DFT results

tungsten molybdenum nitride W2MoN3 in No. 187, neutral tungsten vacancy (VW), under +2% of biaxial strain in the (0001) plane, 24-atom cell, from the pure elements by r²SCAN+SOC (remark: doubtful: it includes the strain energy of another functional's geometry) => ΔE_f -2.02 eV
TlMgCl3 (thallium magnesium chloride) in No. 62 by r²SCAN+rVV10 => net spin moment 0.00 μ_B/atom
LiS (lithium disulfide) in No. 225 by DFT (PBE) => average volume per atom 15.7 Å³ per atom
NiGeTe in No. 29, (010) surface plane by learned potential, on a structure that it relaxed and DFT didn't => ΔE_ads of H* (MLFF energy, MLFF-optimised geometry) 0.27 eV, CO adsorption energy from relaxation with a machine-learned potential -0.37 eV, adsorption energy difference E_ads(H) − E_ads(CO) from MLIP relaxations 0.64 eV
rock-salt PbSe in Fm-3m, at 2 GPa by DFT (PBEsol) (remark: doubtful: the gap is so narrow that the bands may be crossed or inverted) => computed electronic band gap 0.05 eV [measured: PbSe (Fm-3m) at ambient pressure: band gap 0.27 eV (approximate)]
PbSi2CGe2 in No. 44 by DFT-LDA => frequency of the lowest Γ-point optical mode (negative values denote imaginary frequencies) 97.08 cm⁻¹
Cs2MnVF6 in P4/mmm by r²SCAN+U => average volume per atom 16.0 Å³ per atom
YbCu2Si2 in I4/mmm by r2SCAN meta-GGA => theoretical density 7.63 g/cm^3, crystal binding energy relative to isolated atoms 4.37 eV/atom, density of states at the Fermi level 0.52 per eV per atom
Li2CN2 (lithium cyanamide) in No. 139, at 9 GPa by PW91 => harmonic mean of the directional hole effective masses 1.026 m_e
La2ZnSnO6 in P21/c, carriers: holes by HSE06 hybrid DFT => minimum vertical separation between the two highest valence bands near the VBM (HSE06) 0.00 eV
K2AlF5 (potassium pentafluoroaluminate) in No. 123 by r2SCAN meta-GGA => theoretical density 2.59 g/cm^3, signed distance to the hull of all other phases (positive above) -2 meV atom⁻¹ [measured: K2AlF5 (K2AlF5-2, orthorhombic Pbcn): density 2.959 g/cm³ (single crystal, 293 K, X-ray density, single-crystal X-ray diffraction)]
CsRh(SeO4)2 in No. 147 by r²SCAN+rVV10 => theoretical density 4.59 g/cm^3, signed distance to the hull of all other phases (positive above) 3 meV atom⁻¹, crystal binding energy relative to isolated atoms 3.92 eV/atom
hafnium gallium antimonide Hf2GaSb3 in No. 115 by r2SCAN meta-GGA => computed electronic band gap 0.00 eV
potassium thallium sulfide K5TlS3 in No. 44 by HSE06 hybrid DFT => computed electronic band gap 2.75 eV
MnBr2 (manganese(II) bromide) in No. 58 by r²SCAN+U => theoretical density 4.38 g/cm^3 [measured: MnBr2 (hexagonal, P-3m1): density 4.38 g/cm³]
Cs2Ge2O3 in No. 199 by r²SCAN+rVV10 => theoretical density 4.92 g/cm^3, signed distance to the hull of all other phases (positive above) 56 meV atom⁻¹, crystal binding energy relative to isolated atoms 4.22 eV/atom
cesium cobalt selenide Cs2Co3Se4 in No. 72 by r²SCAN+rVV10 => largest site-resolved magnetic moment 2.29 μ_B, magnetisation μ_0M 0.00 T, energy change from FM to the most stable non-FM ordering -151 meV per magnetic atom
Te7O12F4 in No. 15 by HSE06 hybrid DFT => computed electronic band gap 4.35 eV
CoF3 (cobalt trifluoride) in No. 65 by r²SCAN+U => theoretical density 3.51 g/cm^3, signed distance to the hull of all other phases (positive above) 29 meV atom⁻¹ [measured: CoF3 (phase not stated): density 3.88 g/cm³ (hexagonal crystals)]
B2 IrAl in No. 221, at 5 GPa by DFT (PBEsol) => average volume per atom 13.1 Å³ per atom
calcium tin telluride CaSnTe2 in No. 166, temperature: 300, carriers: holes, doping: 19 by r²SCAN's bands with HSE06's correction to the gap (with spin-orbit coupling) => computed E_g (with SOC) 1.29 eV
antiperovskite La3AlN in Pm-3m, on the lattice of La3InN by LDA+SOC => computed electronic band gap 0.00 eV
hafnium titanium niobium nitride HfTiNbN3 in No. 107 by DFT (PBE) => density of states within about 0.2 eV of the Fermi energy 0.328 states/eV per atom
Fe2SSe in P4mm, sheet, 4 layers by rev-vdW-DF2 (remark: doubtful) => cleavage energy E_cl 0.41 J/m²
Ti2Pt2GeSi in No. 115 by DFT (PBEsol) => cell length a 4.155 Å, lattice parameter c 5.883 Å, theoretical density 9.589 g/cm^3, average nearest-neighbour interatomic distance 2.538 Å, shortest center-to-vertex distance in the Ti coordination polyhedron 2.522 Å, maximum first-shell bond length around titanium 2.570 Å
In2AlNP2 in No. 44 by SevenNet-l3i5 (machine-learned potential) => frequency of the lowest Γ-point optical mode (negative values denote imaginary frequencies) 67.53 cm⁻¹
Sc3GaN4 in P63mc by DFT-LDA => computed minimum direct band gap 0.875 eV
MgAl2As2S4 in P-3m1 by HSE06 hybrid DFT => computed electronic band gap 2.14 eV
SbIO2F4 in No. 5 by r²SCAN+D4 => net spin moment 0.00 μ_B/atom
GeSb2Se2Te2 in No. 160, two-dimensional crystal, 1 layer by rev-vdW-DF2 => cleavage energy E_cl 0.34 J/m²
calcium lead fluoride CaPb2F6 in No. 71 by r2SCAN meta-GGA => net spin moment 0.00 μ_B/atom
delta-Al3Ni2, +1% uniaxial strain along [0001] by SevenNet-0 (machine-learned potential) => average volume per atom 13.8 Å³ per atom